First-principles data

Q: What does HSE06 + SOC give for holes in the valence band of monoclinic SnCaBa₂S₄ (space group #10)?
A: The max. power factor/τ (Seebeck magnitude ≥ 100 μV/K, T = 300 K) is 20 ×10¹⁰ W/(m K² s).